crystal & space group & functional & remark & result \\
\hline
AlGa₂LuO₆ & Cm & MACE-MPA-0 (machine-learned potential) & doubtful & unit cell volume 234.9 Å³; number of formula units Z 2 \\
Cs2Sb & Pnma & rev-vdW-DF2 & - & unit cell volume 1137 Å³; number of formula units Z 8 \\
GeNb₃Si₂Ti₃ & P6̄2m & DFT-PBEsol & - & unit cell volume 141.5 Å³; number of formula units Z 1; volume per atom 15.72 Å³ \\
double perovskite Ca₂FeO₆Re & - & DFT-r2SCAN & - & volume of the conventional unit cell 228.2 Å³; number of atoms in the cell 20; volume per atom 11.41 Å³ \\